Calculated properties

## SrCaSi [Pnma]
r2SCAN results
cell volume: 363.5 Å³
number of atoms in the cell: 12

## FH15Mg8 [Cm, No. 8]
HSE06 results
cell volume V (Z = 2): 747.8 Å³
volume per atom: 15.58 Å³

## TaNS [R-3m]
rev-vdW-DF2 results
conventional cell volume (hexagonal axes): 279.2 Å³
number of formula units Z: 6

## Al2Fe3Si [P6_3/mmc, No. 194]
PBEsol results
volume of the unit cell: 143.9 Å³
number of formula units Z: 2

## Sr2Rh3CuAs4 [P-4m2]
r2SCAN results
cell volume V: 188.7 Å³
number of atoms in the cell: 10

## L12 ScAl3 [Pm-3m]
MS2 results
unit-cell volume: 68.04 Å³
number of formula units Z: 1
volume per atom: 17.01 Å³

## CdHgSe3Zn [P3m1, No. 156]
PBE results
unit cell volume: 169.5 Å³
number of atoms in the cell: 6

## Cu5Pd4Sb [P-1, No. 2]
r2SCAN results
volume of the unit cell: 138.6 Å³
number of formula units Z: 1